Calculated properties

Formula	Space group	Case	Functional	Result
Sm(IO3)3	P2_1/c	Er at the Sm position	r2SCAN with HSE06 band edges	PL FWHM (300 K, hole capture, initial charge -2) 0.60 eV
Hf2TaSn	Ama2	-	mBEEF	formation energy -0.18 eV atom⁻¹